First-principles data

At the r2SCAN level, CuAu-ordered GaInP2 (remark: signs depend on the cell's orientation) shows an ionic Pockels coefficient r51 of -0.58 pm/V and an ionic Pockels coefficient r13 of -0.69 pm/V.
According to r2SCAN, Ru5NiSc2B2 (space group P4/mbm) has a ħω_p of 3.30 eV, a √⟨v_F²⟩ of 2.50 ×10⁵ m/s, a product of resistivity and mean free path of 13.4 ×10⁻¹⁶ Ω m², a smallest principal plasma frequency of 2.41 eV, a highest plasma frequency ω_p in any direction of 4.60 eV and a product of resistivity and electron mean free path along the most favourable axis of 8.30 ×10⁻¹⁶ Ω m².
At the r2SCAN level, the Ge3SiO8 (20-21) surface (space group P3221) (terminated by O over 3 O) shows an offset of occupied surface levels above the VB edge of 1.66 eV, a depth of empty surface states below the conduction band minimum of 0.24 eV and a half the trace of the surface stress tensor (tensile positive) of 1.7 N/m.
At the r2SCAN level, InScZnO4 (space group Imma) shows an electron effective mass m_e* along the c direction of 0.31 mₑ, an electron effective mass along [100] of 0.31 mₑ and a b-axis electron effective mass of 0.32 mₑ.
At the r2SCAN level, NbCr3Na3S8 (space group R-3m) shows a J_s of 0.33 T and a spin polarization at E_F of -100 %.
At the r2SCAN level, Al4RhLa (space group Cmcm) shows a distance between the nearest rhodium and aluminum atoms of 2.38 angstrom, a shortest Al–Al distance of 2.63 angstrom and a distance between the nearest lanthanum and aluminum atoms of 3.12 angstrom.
According to PET-MAD-S 1.6 (machine-learned potential), Ru (-1% [1-100] uniaxial strain) has a strain-induced change in total energy of 1.715 meV/atom and a uniaxial normal stress (compression negative) of -4.050 GPa.
According to r2SCAN+rVV10, K4As3 (space group Cmcm) has a hole effective mass along [001] of 1.2 mₑ, a m_h* (∥ a) of 1.2 mₑ and a hole effective mass along the b axis of 4.3 mₑ.
According to r2SCAN+U, FeCuF5 (space group P-1) has an enthalpy of formation of -2.3 eV per atom.
According to LDA, Ge3Sb4 (space group Fd-3m) has a DOS near E_F (about ±0.4 eV) of 0.692 states/eV per atom.
According to r2SCAN, Dy3Si2O6Cl5 (space group C2/m) (remark: has imaginary modes; without LO-TO splitting) has a highest-frequency Γ mode without LO–TO splitting of 1140 cm-1.
According to r2SCAN, Ga2Fe3La (space group P6/mmm) has an electric field gradient (EFG) V_zz at gallium nuclei of -8.58 ×10²¹ V/m², an EFG asymmetry (Ga) of 0.64, a Ga quadrupolar coupling constant C_Q (absolute value) of 35.5 MHz and a highest Ga NQR frequency of 18.9 MHz.
According to PET-OMat-S (machine-learned potential), AgAuPtY (space group I-4m2) (+1% [001] uniaxial strain) has a lowest zone-center optical phonon frequency (negative if imaginary) of 87.92 cm-1.
According to r2SCAN with HSE06 band edges, interstitial Si in La2SiO5 (space group P21/c) (in the growth that favours it most) (remark: further charges may be stable) has a defect formation energy at the valence band maximum (q = +4) of -10.72 eV, a defect formation energy at the valence band maximum (q = +3) of -6.27 eV, a defect formation energy at the valence band maximum (q = +2) of -3.65 eV, a defect formation energy at the valence band maximum (q = +1) of 0.45 eV, a defect formation energy at the valence band maximum (q = 0) of 4.43 eV and a defect formation energy at the valence band maximum (q = -1) of 8.91 eV.
According to HSE06, the Li_i–Ba_Hf pair in monoclinic HfO2 (remark: the host may rearrange around Ba_Hf–Li_i(+1); the host may rearrange around Ba_Hf(0)) has an E_bind for Ba_Hf^0 + Li_i^+ ⇌ (Ba_Hf–Li_i)^+ (isolated defects minus complex) of 0.35 eV.
At the r2SCAN+rVV10 level, 47.1La2O3–44.1HfO2–8.8ZrO2 glass (mol%) (remark: a learned potential made the glass) shows a harmonic c_V at 100 K of 0.153 J/g·K, a harmonic c_V at 150 K of 0.217 J/g·K, a harmonic c_V at 200 K of 0.262 J/g·K, a harmonic c_V at 250 K of 0.293 J/g·K, a harmonic c_V at 300 K of 0.314 J/g·K and a harmonic c_V at 400 K of 0.340 J/g·K.
At the r2SCAN+U level, NiSO4 (space group Cmcm) shows a constant-volume specific heat capacity at 298 K of 0.620 J/g·K.
According to r2SCAN+rVV10, 18HfO2–7TiO2–75TeO2 glass (mol%) (remark: a learned potential made the glass) has an average Born dynamical charge of hafnium of 5.24 e, an average Born dynamical charge of oxygen of -2.24 e, an average Born dynamical charge of tellurium of 4.25 e and an average Born dynamical charge of titanium of 5.05 e.
At the r2SCAN level, NaLaRuH6 (space group F-43m) shows an average volume per atom of 11 Å^3/atom.
According to r2SCAN, Bi4O4Se3 (space group Amm2) has a ∂E_g/∂p of 34.5 meV/GPa, a calculated band gap volume deformation potential of -2.60 eV, a calculated change in the smallest direct energy gap per unit volumetric strain of -2.90 eV and a bulk modulus B of 75.4 GPa.
At the r2SCAN level, PbLuAuS3 (space group Cmcm) shows an average Bader volume of Pb of 24.5 Å3, an average Bader volume of Lu of 14.0 Å3, an average Bader volume of Au of 25.3 Å3 and an average Bader volume of S of 27.7 Å3.
At the r2SCAN level, Ga2In3Sc3N8 (space group P2/m) shows an a-axis length of 5.481 angstrom, a cell parameter along the b axis of 6.375 angstrom, a length of lattice vector c of 5.545 angstrom, a volumetric mass density of 6.661 g/cm^3, an average nearest-neighbor distance ⟨d_NN⟩ of 2.212 angstrom and a conventional unit-cell parameter β of 109.9 degrees.
At the r2SCAN+rVV10 level, the Cd2HgTe3 (33-1) surface (space group Cc) (terminated by Cd2HgTe3 over Cd2HgTe3) shows a mean specific surface energy of 0.33 J m⁻² and a mean surface stress (f_xx + f_yy)/2 (tension positive) of 0.3 N/m.
According to r2SCAN, Cr2PdS4 (space group Fd-3m) has an abs. cross section per particle volume (small sphere in water, 400–700 nm) of 12 μm²/μm³ and an abs. cross section per particle volume (small sphere in water, 700–1350 nm) of 13 μm²/μm³.
According to r2SCAN, Pd6Y2P3 (space group P-62m) has an electric field gradient (EFG) V_zz at yttrium nuclei of 3.80 ×10²¹ V/m², an EFG asymmetry (Y) of 0.00, an electric field gradient (EFG) V_zz at phosphorus nuclei of 0.65 ×10²¹ V/m² and an EFG asymmetry (P) of 0.44.
According to r2SCAN+rVV10, 54.1SnO2–35.4ZnO–10.5In2O3 glass (mol%) (remark: a learned potential made the glass) has a gravimetric density of 6.323 g/cm^3, an elastic modulus of 111.511 GPa, a ⟨CN_cation⟩ of 5.339, a bond length (mean) of 2.072 angstrom and an energy of formation from the elements of -1.707 eV per atom.
At the r2SCAN+rVV10 level, RhOsLa4Cl2 (space group P2/m) shows an avg. Im ε_inter for λ from 800 to 2500 nm of 10.
At the r2SCAN+rVV10 level, LuHCl (space group R-3m) shows an abs. cross section per particle volume (small sphere in water, 400–700 nm) of 14 μm²/μm³ and an abs. cross section per particle volume (small sphere in water, 700–1350 nm) of 6.1 μm²/μm³.
At the r2SCAN+rVV10 and r2SCAN level, AlInZnTe4 (space group I-4) shows a wavenumber ν̃ of the most intense IR line of 316 cm-1, an intensity of the strongest infrared line of 442 km/mol, a sum of IR intensities of 1356 km/mol and a highest polar LO phonon frequency of 327 cm-1.
According to r2SCAN+rVV10, KPaPd2Sb2 (space group P-3m1) has a Pd quadrupolar coupling constant C_Q (absolute value) of 162 MHz, a highest Pd NQR frequency of 48.5 MHz, an electric field gradient (EFG) V_zz at antimony nuclei of -9.38 ×10²¹ V/m², an EFG asymmetry (Sb) of 0.00, a Sb quadrupolar coupling constant C_Q (absolute value) of 123 MHz and a highest Sb NQR frequency of 37.0 MHz.
At the r2SCAN level, Pd3Ru3V2 (space group Pmmm) shows a color coordinate L* of 88, an a* value of 0.00, a CIELAB b* of -1 and a CIE 1976 a,b chroma of 1.
At the r2SCAN level, Pd3In2Se2 (space group R-3m) (remark: metallic, and in good metals electrons carry most of the heat) shows a bulk-to-shear modulus ratio of 3.31, a longitudinal wave speed c_L of 3.52 km/s, a transverse sound velocity of 1.64 km/s, an average sound velocity of 1.84 km/s, a Debye temperature of 203 K and a κ_ph,min of 0.52 W/m·K.